Computed values

Within DFT-r2SCAN, monoclinic Mg5Ir [C2/m] is found to have a CIELAB lightness L* of 83, an a* value of 2, a CIELAB b* (+ yellow, − blue) of -1 and a CIELAB chroma C* of 2.
Within r2SCAN+U+rVV10, rhombohedral CsCo2PuCl8 [R32] is found to have a Co–Cl nearest-neighbor distance of 2.20 Å, a Pu–Cl nearest-neighbor distance of 2.74 Å and a Cs–Cl nearest-neighbor distance of 3.66 Å.
Within DFT-r2SCAN, tetragonal HfCuP2 [P4/nmm] is found to have a heat of formation of -0.76 eV atom⁻¹.
ZnNi5 [Cmmm] (-3% uniaxial strain along [100]) was studied in DFT-PBEsol, where its average volume per atom equals 10.6 A^3/atom.
Within DFT-HSE06, an Y_Hf-H_i pair in ordered Hf0.5Zr0.5O2 [Pc] (an ordered alloy) is found to have a binding energy of the complex for Y_Hf⁰ + H_i⁺¹ → (Y_Hf–H_i)⁺¹ (energy cost of separating the pair) of 0.07 eV, a binding energy of the complex for Y_Hf⁻¹ + H_i⁺¹ → (Y_Hf–H_i)⁰ (energy cost of separating the pair) of 0.24 eV and a binding energy of the complex for Y_Hf⁻¹ + H_i⁻¹ → (Y_Hf–H_i)⁻² (energy cost of separating the pair) of 0.22 eV.
Electrons in elpasolite Cs2NaYF6 [Fm-3m] was studied in r2SCAN + SOC, where its maximum PF/τ at room temperature equals 2.8 ×10¹⁰ W/(m K² s), its maximum PF/τ at 600 K equals 7.7 ×10¹⁰ W/(m K² s) and its maximum PF/τ at 900 K equals 14 ×10¹⁰ W/(m K² s).
cubic Ru2NiAl [Fm-3m] (+0.5% biaxial strain in the (001) plane) was studied in DFT-r2SCAN, where its ρ equals 9.357 g cm⁻³, its average nearest-neighbor distance ⟨dNN⟩ equals 2.550 Å, its shortest Ni nearest-neighbour distance equals 2.550 Å, its distance from nickel to the furthest atom in its first coordination sphere equals 2.550 Å and its (001) out-of-plane strain equals -0.637 %.
Sr vacancy migration in monoclinic strontium orthogermanate (Sr2GeO4) [P21/c] (ion charge: 2, path: the easiest) was studied in HSE06 on a learned potential's paths, where its migration energy equals 1.65 eV.
monoclinic manganese metasilicate (MnSiO3) [P21/c] was studied in vdW-DF3-opt2, where its elastic stiffness constant C33 equals 234 GPa, its elastic stiffness constant C44 equals 52.1 GPa and its elastic stiffness constant C66 equals 40.1 GPa.
Electrons in Bi2OS2 [P4/nmm] was studied in r2SCAN + SOC (remark: The undoped crystal's own electrons and holes change the coefficient by 10 μV/K or more up to 10¹⁸ per cm³ at 600 K and up to 10¹⁹ at 900 K, and the second set's often at heavier doping and lower temperature too. Those values hang on the gap, and on giving electrons and holes the same relaxation time. r2SCAN usually makes a gap too narrow. HSE06 gives these bands a gap of 0.64 eV), where its Seebeck coefficient at 600 K and a carrier concentration of 1e+18 cm⁻³ equals -335 uV/K, its Seebeck coefficient at 600 K and a carrier concentration of 1e+19 cm⁻³ equals -334 uV/K, its Seebeck coefficient at 600 K and a carrier concentration of 1e+20 cm⁻³ equals -146 uV/K and its Seebeck coefficient at 600 K and a carrier concentration of 1e+21 cm⁻³ equals -44 uV/K.
rhombohedral Ta5Ga2C3 [R-3m] was studied in DFT-r2SCAN, where its real relative permittivity (n² − k²) at 633 nm equals 9.4 and its imaginary part of the dielectric constant at a wavelength of 633 nm equals 28.
tetragonal Y3Zn2Ga [P4/mmm] was studied in DFT-r2SCAN, where its electric field gradient (EFG) Vzz at zinc nuclei equals 0.90 ×10²¹ V/m², its quadrupole asymmetry parameter for zinc equals 0.00, its magnitude of e²qQ/h at the Zn site equals 2.65 MHz, its highest pure quadrupole resonance frequency of zinc equals 0.794 MHz, its electric field gradient (EFG) Vzz at gallium nuclei equals -3.00 ×10²¹ V/m² and its quadrupole asymmetry parameter for gallium equals 0.00.